{"formula": "CaGd3N8Y4", "sg": "I4/mmm, #139", "case": "transition: Curie", "xc": "r2SCAN disordered spins", "mean-field Curie temperature from disordered spins [K]": 258}